{"formula": "cubic Rb₂O(111) grown on tetragonal MgF₂(101)", "xc": "r²SCAN+rVV10", "W_sep [J m-2]": 0.194, "closest atomic contact across the interface [angstrom]": 3.02, "dipole potential step across the interface [eV]": -0.393}
{"formula": "PtIrTi₂", "sg": "P4/mmm, #123", "xc": "DFT-r2SCAN", "(ρλ)_max (worst transport axis) [×10⁻¹⁶ Ω m²]": 15.4}
{"formula": "PtNbGe", "sg": "Pnma, #62", "xc": "MS-PBEl", "density of states within about 0.4 eV of the Fermi energy [states/eV per atom]": 0.568}
{"formula": "Ga₂PtSc(0 4 1) surface", "sg": "Cmcm, #63", "xc": "DFT-r2SCAN", "electron work function [eV]": 4.13}
{"formula": "AlGaSe₃(0 1 0) surface", "sg": "Cc, #9", "case": "slab: large", "xc": "the study of adsorption in HSE06 (starting from r²SCAN+rVV10's structures)", "E_ads of CO (HSE06) [eV]": -0.21}
{"formula": "Ba2PdUS5", "sg": "Cmc21", "xc": "r²SCAN+rVV10", "ΔE_f [eV per atom]": -1.76}
{"formula": "SbPO4", "sg": "P21/m", "case": "N on O's site, site 2e at 0.83 0.25 0.33", "xc": "r²SCAN+rVV10 with HSE06 band edges", "zero-phonon line (ZPL) for electron capture at q = 0 [eV]": 3.98}
{"formula": "CuMgSTe", "sg": "P4/mmm, #123", "case": "pressurized to 3 GPa", "xc": "DFT-PBEsol", "cell volume per atom [Å3/atom]": 18.6}
{"formula": "Ba2Fe3O8", "sg": "P-1", "xc": "r²SCAN+U", "ratio of bulk modulus to shear modulus": 2.42, "compressional wave velocity [km s⁻¹]": 5.22, "transverse speed of sound [km s⁻¹]": 2.70, "average sound velocity [km s⁻¹]": 3.02, "Debye temperature θ_D [K]": 372, "theoretical minimum κ_L [W m-1 K-1]": 1.0}
{"formula": "AlAgCrWVTa", "sg": "P4mm, #99", "xc": "DFT-r2SCAN", "ΔE_f [eV per atom]": -0.11}
{"formula": "IrNiMg₂", "sg": "P4/mmm, #123", "xc": "DFT-r2SCAN", "free-carrier plasma frequency [eV]": 4.96, "v_F,rms [×10⁵ m/s]": 6.02, "bulk resistivity × electron mean free path [×10⁻¹⁶ Ω m²]": 13.0, "ħω_p,min [eV]": 4.69, "largest principal plasma frequency [eV]": 5.10, "figure of merit ρλ along the optimal transport axis [×10⁻¹⁶ Ω m²]": 12.9}
{"formula": "Sn₄HfSc", "sg": "Amm2, #38", "xc": "DFT-r2SCAN", "Sc 3d PDOS at E_F (states/eV/Sc atom)": 0.54, "Hf 5d PDOS at E_F (states/eV/Hf atom)": 0.55, "Sn 5s PDOS at E_F (states/eV/Sn atom)": 0.032, "Sn 5p PDOS at E_F (states/eV/Sn atom)": 0.17}
{"formula": "PbN₂H₆F₂", "sg": "C2/m, #12", "xc": "r²SCAN+rVV10", "principal EFG component V_zz at the Pb site [×10²¹ V/m²]": 15.9, "η of the EFG at Pb": 0.98, "principal EFG component V_zz at the N site [×10²¹ V/m²]": -6.52, "η of the EFG at N": 0.20, "magnitude of the N quadrupole coupling constant [MHz]": 3.22, "highest pure quadrupole resonance frequency of nitrogen [MHz]": 2.58}
{"formula": "amorphous Si0.9Al0.1O1.42N0.35 on Si3Ge", "xc": "DFT-r2SCAN", "remark": "a learned potential made the glass; this method failed its lab check", "volumetric mass density of the gate dielectric [g/cm3]": 2.387, "gate dielectric optical permittivity ε_opt": 2.466}
{"formula": "Rh₃CaSr₂O₈", "sg": "R3m, #160", "xc": "DFT-r2SCAN", "cell volume per atom [Å3/atom]": 14.0}
{"formula": "PuCBr", "sg": "C2/m", "xc": "r²SCAN+rVV10", "cell volume per atom [Å3/atom]": 21.7}